DFT results

With PBE, we obtain for Co2Rh (space group P-3m1) a magnetic moment of 4.17 μB/formula unit. Calculations on Y7Ge (space group C2/m) with r2SCAN (remark: the magnetic order is undecided) yield a magnetic moment of 0.00 μB/formula unit. Calculations on NiCaO2 (space group P4/mmm) with r2SCAN-L (remark: doubtful) yield a magnetic moment of 0.39 μB/formula unit. With r2SCAN, we obtain for PtBS (space group P21/c) a magnetic moment of 0.00 μB/formula unit. Calculations on AuCaSb (space group P63mc) with r2SCAN+rVV10 yield a magnetic moment of 0.00 μB/formula unit. With r2SCAN+rVV10, we obtain for UBa2Tl3S6 (space group C2/m) a magnetic moment of 0.00 μB/formula unit. With rVV10, we obtain for VHfS2Se2 (space group P-3m1) (remark: another spin order may be lower) a magnetic moment of 1.03 μB/formula unit. With r2SCAN, we obtain for Zn2GeSiN4 (space group P21) a magnetic moment of 0.00 μB/formula unit. With r2SCAN+rVV10, we obtain for TlCl (space group Cmcm) a magnetic moment of 0.00 μB/formula unit. Calculations on BiTlTe2 (space group I41/amd) with r2SCAN+rVV10 yield a magnetic moment of 0.00 μB/formula unit. Calculations on VW3C2 (space group Pc) with r2SCAN yield a magnetic moment of 0.00 μB/formula unit. With r2SCAN, we obtain for ThSbSe (space group P4/nmm) a magnetic moment of 0.00 μB/formula unit. With r2SCAN+U, we obtain for Cr2Ag2O7 (space group P-1) a magnetic moment of 0.00 μB/formula unit. With PBE, we obtain for Au3Fe2 (space group I4/mmm) (remark: another spin order may be lower) a magnetic moment of 5.96 μB/formula unit. With HSE06+D3, we obtain for Mo7SF48 (space group Im-3m) a magnetic moment of 0.00 μB/formula unit. Calculations on Rb2Te2 (space group Immm) with r2SCAN+rVV10 yield a magnetic moment of 0.00 μB/formula unit.